Simulation summary

CdCl2-type CoCl₂; rev-vdW-DF2; unit cell volume (hexagonal axes) 179.4 Å³; number of atoms in the cell 9
LaAgF4 (P4/mmm); r²SCAN+D3(BJ); unit cell volume 94.51 Å³; number of atoms in the cell 6; volume per atom 15.75 Å³
HfVCSi (P4/mmm, No. 123); DFT-PBEsol; unit cell volume (4 atoms) 55.21 Å³
LaPdGeC (P4/nmm, No. 129); MACE-MPA-0 (machine-learned potential); unit cell volume 148.1 Å³; number of atoms in the cell 8; volume per atom 18.52 Å³
Rb2NaTlI4 (P2/m); r²SCAN+rVV10+SOC; unit cell volume 343.4 Å³; number of formula units Z 1; volume per atom 42.93 Å³
GaBiS (C2/m); r²SCAN+D3(BJ); unit cell volume 323.7 Å³; number of atoms in the cell 12
MgCd₃Se₃Te (Pmm2, No. 25); SOGGA; unit cell volume 182.8 Å³; number of atoms in the cell 8
OsSbTe (P2₁/c, No. 14); r²SCAN+rVV10; unit cell volume (12 atoms) 267.7 Å³; volume per atom 22.31 Å³
CuO (P4₂/mnm, No. 136); r²SCAN+D3(BJ)-ATM; unit cell volume (Z = 4) 92.98 Å³
SrNi₂Si₂ (I4/mmm, No. 139); DFT-r2SCAN; unit cell volume (Z = 2) 167.2 Å³
Pb₂SnSe₃ (C2/m, No. 12); PET-OMAD-S (machine-learned potential); unit cell volume 665.5 Å³; number of atoms in the cell 24
Cd₃Te₂S (Cc, No. 9); DFT-r2SCAN; unit cell volume 757.4 Å³; number of formula units Z 4
hexagonal close-packed Y; MACE-MPA-0 (machine-learned potential); unit cell volume (2 atoms) 64.87 Å³; volume per atom 32.44 Å³
RuO3 (P21/c); HSE06+D3; unit cell volume 176.8 Å³; number of formula units Z 4; volume per atom 11.05 Å³
orthorhombic tridymite (SiO₂) (C222₁, No. 20); DFT-PBE; unit cell volume (24 atoms) 377.1 Å³; volume per atom 15.71 Å³
In₄Ga₂P₃As₃ (P3m1, No. 156); DFT-PBEsol; unit cell volume (12 atoms) 299.3 Å³